Compound, Symmetry, System, Theory, Result
orthorhombic Ga2Al3N5, Imm2, under 20 GPa pressure, PBEsol, lowest optical phonon at the zone centre (negative if imaginary) 128.4 cm⁻¹; mean lattice thermal conductivity at 300 K 136.5 W/(m K); mean lattice thermal conductivity at 300 K with a single isotope of each element 146.9 W/(m K)
tetragonal Y4FeRuNi2, I4/mmm, (110)-plane biaxial strain: -1.5%, PBEsol, lowest optical phonon at the zone centre (negative if imaginary) 86.41 cm⁻¹
triclinic C2F6O3, P-1, -, r²SCAN+D3(BJ), lowest optical phonon at the zone centre (negative if imaginary) 30.66 cm⁻¹
monoclinic Mg6SSe5, C2/m, -, r²SCAN, lowest optical phonon at the zone centre (negative if imaginary) 107.6 cm⁻¹; mean lattice thermal conductivity at 300 K 5.312 W/(m K); mean lattice thermal conductivity at 300 K with a single isotope of each element 5.388 W/(m K)
γ-GeSe, P63mc, -, LDA, lowest optical phonon at the zone centre (negative if imaginary) 22.74 cm⁻¹
tetragonal ZrRhAs, P4/nmm, -, HSE06, lowest optical phonon at the zone centre (negative if imaginary) -61.23 cm⁻¹
tetragonal Mg2PtAg, P4/mmm, -, PET-MAD-S 1.6 (machine-learned potential), lowest optical phonon at the zone centre (negative if imaginary) 84.24 cm⁻¹
tetragonal ZnAl2Se4, P-42m, -, PBEsol, lowest optical phonon at the zone centre (negative if imaginary) 77.21 cm⁻¹; mean lattice thermal conductivity at 300 K 9.503 W/(m K); lattice thermal conductivity across the c axis at 300 K 10.44 W/(m K); lattice thermal conductivity along the c axis at 300 K 7.625 W/(m K); mean lattice thermal conductivity at 300 K with a single isotope of each element 9.965 W/(m K)
monoclinic ZrS3, P21/m, -, r²SCAN+D3(BJ), lowest optical phonon at the zone centre (negative if imaginary) 83.35 cm⁻¹
rhombohedral CsNbCl6, R-3, under 8 GPa pressure, HSE06, lowest optical phonon at the zone centre (negative if imaginary) 80.18 cm⁻¹
orthorhombic Ca3Zn4, Immm, -, MACE-MPA-0 (machine-learned potential), lowest optical phonon at the zone centre (negative if imaginary) 59.90 cm⁻¹